Computed values

Calculations on BiHf4SbAs2 (No. 187) with r²SCAN yield a calculated bandgap of 0.0 eV. With r²SCAN, we obtain for CuIrY2 (No. 11) a 4d-projected local density of states at the Fermi level per eV per yttrium atom of 0.94, a 5d-projected local density of states at the Fermi level per eV per iridium atom of 0.33 and a 3d-projected local density of states at the Fermi level per eV per copper atom of 0.080. With r²SCAN+U, we obtain for AgCrP2O8 (No. 2) a magnetic polarization J of 0.080 T and a P(E_F) of 36 %. Calculations on nitrogen substituting for oxygen (4-fold site) in Zr2BiNaO6 (No. 146) (site fraction 1/18) with DD-RSH-CAM yield a calculated max. energy gap near E_F of 3.332 eV, a calculated electronic gap between occupied and empty levels of 3.332 eV, a net μ_spin per cell of 1 μ_B and a highest spin magnetic moment among all atomic sites of 0.793 μ_B. With r²SCAN, we obtain for InRaO3 (No. 221) a heat of formation of -1.9 eV atom⁻¹. Calculations on GaNb (No. 63) (-1.5% (010) biaxial strain) with HSEsol yield a wavenumber of the lowest-lying optical phonon at the Brillouin zone centre (negative if imaginary) of 91.29 1/cm. Calculations on Cd2Cu2Sr (No. 12) with r²SCAN yield a heat of formation of -0.1 eV atom⁻¹. Calculations on phosphorus substituting for silicon in akimotoite (magnesium metasilicate) (No. 148) with r²SCAN with HSE06 band edges yield a transition level (+/-) above E_v of 5.99 eV and a transition level (+/-) below E_c of 2.14 eV. With BLYP, we obtain for CsRbCa2Sb2 (P4mm) an elastic constant C33 of 21.95 GPa, an elastic constant C44 of 5.40 GPa, a VRH Poisson's ratio of 0.271, a polycrystalline longitudinal elastic wave velocity v_l of 2.816 km s⁻¹, a shear sound speed (polycrystalline) of 1.580 km s⁻¹ and a Debye temperature derived from elastic moduli of 147.0 K. With r²SCAN+U, we obtain for BaCo2P2O8 (No. 148) a VBM offset between the two spin channels of 0.35 eV and an opposite-spin conduction band edge above the CBM of 1.77 eV. Calculations on CuPdScY (No. 216) with HSE06 (remark: without LO-TO splitting) yield a highest-frequency Γ mode without LO–TO splitting of 206 1/cm. Calculations on a neutral vacant oxygen site in cubic tricobalt tetroxide (O-rich chemical potentials) with r²SCAN+U yield a ΔM_net of 0.0 μ_B. With r²SCAN, we obtain for IrScLa (No. 129) a stiffness coefficient c11 of 107 GPa, a stiffness coefficient c12 of 63.9 GPa, a stiffness coefficient c13 of 73.8 GPa, a stiffness coefficient c33 of 129 GPa, a stiffness coefficient c44 of -0.6 GPa and a stiffness coefficient c66 of 22.9 GPa. Calculations on Pb2Ge2SSe3 (I4/mmm) (at 4 GPa) with SCAN yield a calculated bandgap of 0.0 eV. With r²SCAN+U, we obtain for CuFe2As2O10H2 (No. 2) an rms vibrational amplitude of H in the a direction at 298 K of 0.124 angstrom, an rms displacement of H along the b axis at 298 K of 0.200 angstrom, an rms displacement of H along c at 298 K of 0.154 angstrom, an rms vibrational amplitude of As in the a direction at 298 K of 0.072 angstrom, an rms displacement of As along the b axis at 298 K of 0.073 angstrom and an rms displacement of As along c at 298 K of 0.074 angstrom. With r²SCAN+rVV10 with HSE06 band edges, we obtain for a magnesium interstitial in Mg2BrCl3 (No. 166) (remark: further charges may be stable) a double donor level (2+/+) above E_v of 5.03 eV, a double donor level (2+/+) below E_c of 1.49 eV, a donor level (+/0) above E_v of 5.76 eV and a donor level (+/0) below E_c of 0.76 eV. With r²SCAN, we obtain for CuInO (No. 11) an atomic volume of 17 Å³/atom. With r²SCAN+rVV10, we obtain for Cs2ThCl4F2 (C2/m) a m_e* along b of 11 m_e, an electron effective mass along an axis tilted 13 degrees from [10−1] of 16 m_e and an electron effective mass along an axis tilted 25 degrees from [101] of 27 m_e. With r²SCAN+D4, we obtain for β-potassium hexafluoroaluminate an atomic volume of 15 Å³/atom. Calculations on TeSeO4 (No. 55) with HSE06+D3 yield a calculated minimum direct band gap of 4.54 eV, a mass density of 5.09 g/cm³ and an energy above the convex hull of competing phases of 36 meV atom⁻¹. Measurements on TeSeO4 (Cc) find a density of 4.927 g/cm³ (X-ray diffraction). With r²SCAN+rVV10 with HSE06 band edges, we obtain for a vacant sulfur site in SnZnBaS4 (No. 43) (16b site (0.13, 0.46, 0.88), under growth conditions most favorable to the defect) (remark: further charges may be stable) a formation energy E_f of the defect with charge +2 for a Fermi level at the top of the valence band of -0.75 eV, a formation energy E_f of the defect with charge +1 for a Fermi level at the top of the valence band of 0.15 eV and a formation energy E_f of the defect with charge 0 for a Fermi level at the top of the valence band of 1.08 eV. With HSE06, we obtain for W2VTiN2 (No. 44) a calculated bandgap of 0.0 eV. With optB86b-vdW, we obtain for NiCoPdPt3Si6 (No. 6) a DOS near E_F (about ±0.4 eV) of 0.168 states/eV per atom. Calculations on Ga2Au2Ba (No. 139) (uniaxial [001] strain of +2.25%) with mBEEF yield a DOS near E_F (about ±0.2 eV) of 0.516 states/eV per atom, an E_strain of 2.305 meV atom⁻¹ and a uniaxial normal stress (compression negative) of 1.143 GPa.